Sc6MnP2 (P-62m)
functional: DFT-r2SCAN
Sc 3d PDOS at EF (states/eV/Sc atom): 0.55
Mn 3d PDOS at EF (states/eV/Mn atom): 0.30
P 3p PDOS at EF (states/eV/P atom): 0.044

MgZrZn6 (Amm2)
functional: DFT-r2SCAN
Zr 4d PDOS at EF (states/eV/Zr atom): 1.22
Zn 3d PDOS at EF (states/eV/Zn atom): 0.009

NiCuAu4 (C2/m)
functional: DFT-r2SCAN
Ni 3d PDOS at EF (states/eV/Ni atom): 0.86
Cu 3d PDOS at EF (states/eV/Cu atom): 0.10
Au 5d PDOS at EF (states/eV/Au atom): 0.086

Nb2VB2 (P4/mbm)
functional: DFT-r2SCAN
Nb 4d PDOS at EF (states/eV/Nb atom): 0.29
V 3d PDOS at EF (states/eV/V atom): 0.74
B 2p PDOS at EF (states/eV/B atom): 0.076

LaPdGe (P-6m2)
functional: DFT-r2SCAN
La 5d PDOS at EF (states/eV/La atom): 0.36
La 4f PDOS at EF (states/eV/La atom): 0.067
Pd 4d PDOS at EF (states/eV/Pd atom): 0.19
Ge 4s PDOS at EF (states/eV/Ge atom): 0.009
Ge 4p PDOS at EF (states/eV/Ge atom): 0.44

Ba2AuIn2 (C2/m)
functional: DFT-r2SCAN
Ba 5d PDOS at EF (states/eV/Ba atom): 0.66
Au 5d PDOS at EF (states/eV/Au atom): 0.11
In 5s PDOS at EF (states/eV/In atom): 0.036
In 5p PDOS at EF (states/eV/In atom): 0.97

AuSb2Te (R-3m)
functional: r2SCAN+rVV10
Au 5d PDOS at EF (states/eV/Au atom): 0.094
Sb 5s PDOS at EF (states/eV/Sb atom): 0.040
Sb 5p PDOS at EF (states/eV/Sb atom): 0.59
Te 5s PDOS at EF (states/eV/Te atom): 0.037
Te 5p PDOS at EF (states/eV/Te atom): 0.47

LaSc3Ag2 (P4/mmm)
functional: DFT-r2SCAN
La 5d PDOS at EF (states/eV/La atom): 0.82
La 4f PDOS at EF (states/eV/La atom): 0.10
Sc 3d PDOS at EF (states/eV/Sc atom): 0.81
Ag 4d PDOS at EF (states/eV/Ag atom): 0.053

Ce2NiN2 (I4/mmm)
functional: DFT-r2SCAN
Ce 5d PDOS at EF (states/eV/Ce atom): 0.14
Ce 4f PDOS at EF (states/eV/Ce atom): 1.27
Ni 3d PDOS at EF (states/eV/Ni atom): 0.22
N 2p PDOS at EF (states/eV/N atom): 0.032

YMnAl4 (Pmma)
functional: DFT-r2SCAN
Y 4d PDOS at EF (states/eV/Y atom): 0.32
Mn 3d PDOS at EF (states/eV/Mn atom): 0.78
Al 3p PDOS at EF (states/eV/Al atom): 0.15

CuHfTiS4 (Imma)
functional: DFT-r2SCAN
Cu 3d PDOS at EF (states/eV/Cu atom): 0.062
Hf 5d PDOS at EF (states/eV/Hf atom): 0.31
Ti 3d PDOS at EF (states/eV/Ti atom): 1.50
S 3p PDOS at EF (states/eV/S atom): 0.073

skutterudite PrRu4As12
functional: DFT-r2SCAN
Pr 5d PDOS at EF (states/eV/Pr atom): 0.12
Ru 4d PDOS at EF (states/eV/Ru atom): 0.40
As 4s PDOS at EF (states/eV/As atom): 0.011
As 4p PDOS at EF (states/eV/As atom): 0.37